When CaMg$_{2}$F$_{6}$ (space group C2/m) is calculated with DD-r²SCANH, the excess of the least direct gap over the band gap by DD-r2SCANH is 0.00 eV.
We ran DD-r²SCANH with spin-orbit coupling on Ba$_{3}$SrTa$_{2}$O$_{9}$ (space group P6$_{3}$/m) and found that its excess of the least direct gap over the band gap by DD-r2SCANH is 0.04 eV.
When CuAu-ordered InGaP2 (space group P-4m2) is calculated with DD-r²SCANH with spin-orbit coupling, the excess of the least direct gap over the band gap by DD-r2SCANH is 0.00 eV.
When hexagonal La$_{2}$O$_{3}$ (space group P$\bar{3}$m1) is calculated with DD-r²SCANH with spin-orbit coupling, the excess of the least direct gap over the band gap by DD-r2SCANH is 0.13 eV.
When HgZn$_{3}$S$_{4}$ (space group Pmn2$_{1}$) is calculated with DD-r²SCANH with spin-orbit coupling, the excess of the least direct gap over the band gap by DD-r2SCANH is 0.00 eV.
We ran DD-r²SCANH with spin-orbit coupling on InAl3P4 (space group P-43m) and found that its excess of the least direct gap over the band gap by DD-r2SCANH is 0.00 eV.
We ran DD-r²SCANH with spin-orbit coupling on Ta$_{3}$AsO$_{10}$ (space group P1) and found that its excess of the least direct gap over the band gap by DD-r2SCANH is 0.18 eV.
When HgIn$_{2}$O$_{4}$ (space group Fd$\bar{3}$m) is calculated with DD-r²SCANH with spin-orbit coupling, the excess of the least direct gap over the band gap by DD-r2SCANH is 0.08 eV.
When BaTi$_{5}$O$_{11}$ (space group P2$_{1}$/c) is calculated with DD-r²SCANH with spin-orbit coupling, the excess of the least direct gap over the band gap by DD-r2SCANH is 0.00 eV.